Computed values

Dy2ThGa4 (Immm), (001) surface by DFT-r2SCAN => WF 2.7 eV